At the r2SCAN level, TaNbW$_{14}$ in #65 shows an unscreened Drude plasma frequency ħω_p of 6.79 eV, a lowest unscreened intraband plasma energy over electric-field directions of 6.72 eV, a −ε$_{1}$/ε$_{2}$ at 633 nm of 0.04, a solar absorptance α$_{s}$ (opaque) of 38 %, a luminous transmittance T$_{lum}$ for a 10 nm thin film of 19 % and a width of the photon-energy range with hyperbolic dispersion of 0.00 eV.
At the r2SCAN level, Sr$_{2}$RuPt$_{3}$Ge$_{4}$ in #115 shows an unscreened Drude plasma frequency ħω_p of 3.88 eV, a lowest unscreened intraband plasma energy over electric-field directions of 2.58 eV, a lowest plasmon frequency of 14.38 eV, a −ε$_{1}$/ε$_{2}$ at 633 nm of 0.29, a solar absorptance α$_{s}$ (opaque) of 41 % and a luminous transmittance T$_{lum}$ for a 10 nm thin film of 29 %.
At the r2SCAN level, Ag2Zn3Ga2 in C2/m shows an unscreened Drude plasma frequency ħω_p of 8.07 eV, a lowest unscreened intraband plasma energy over electric-field directions of 6.07 eV, a lowest plasmon frequency of 11.77 eV, a −ε$_{1}$/ε$_{2}$ at 633 nm of 1.1, a solar absorptance α$_{s}$ (opaque) of 18 % and a luminous transmittance T$_{lum}$ for a 10 nm thin film of 17 %.
At the r2SCAN level, Co$_{2}$Ga in #139 shows an unscreened Drude plasma frequency ħω_p of 6.79 eV, a lowest plasmon frequency of 16.80 eV, a −ε$_{1}$/ε$_{2}$ at 633 nm of 0.43, a solar absorptance α$_{s}$ (opaque) of 36 %, a luminous transmittance T$_{lum}$ for a 10 nm thin film of 34 % and a width of the photon-energy range with hyperbolic dispersion of 0.00 eV.
According to r2SCAN, La$_{4}$RuAu$_{3}$ in #6 has an unscreened Drude plasma frequency ħω_p of 2.65 eV, a lowest unscreened intraband plasma energy over electric-field directions of 2.43 eV, a lowest plasmon frequency of 11.22 eV, a −ε$_{1}$/ε$_{2}$ at 633 nm of 0.18, a solar absorptance α$_{s}$ (opaque) of 43 % and a luminous transmittance T$_{lum}$ for a 10 nm thin film of 29 %.
At the r2SCAN level, YbGa$_{4}$ in #139 shows an unscreened Drude plasma frequency ħω_p of 4.42 eV, a lowest unscreened intraband plasma energy over electric-field directions of 2.64 eV, a lowest plasmon frequency of 13.65 eV, a solar absorptance α$_{s}$ (opaque) of 36 %, a luminous transmittance T$_{lum}$ for a 10 nm thin film of 15 % and a width of the photon-energy range with hyperbolic dispersion of 0.00 eV.
According to r2SCAN, Zr2RhZn in P4/mmm has an unscreened Drude plasma frequency ħω_p of 4.43 eV, a lowest unscreened intraband plasma energy over electric-field directions of 4.16 eV, a lowest plasmon frequency of 15.29 eV, a −ε$_{1}$/ε$_{2}$ at 633 nm of 0.20, a solar absorptance α$_{s}$ (opaque) of 41 % and a luminous transmittance T$_{lum}$ for a 10 nm thin film of 24 %.
At the r2SCAN level, La$_{2}$Pt$_{2}$Sn in #127 shows an unscreened Drude plasma frequency ħω_p of 3.84 eV, a lowest unscreened intraband plasma energy over electric-field directions of 3.43 eV, a lowest plasmon frequency of 12.71 eV, a solar absorptance α$_{s}$ (opaque) of 44 %, a luminous transmittance T$_{lum}$ for a 10 nm thin film of 32 % and a width of the photon-energy range with hyperbolic dispersion of 0.00 eV.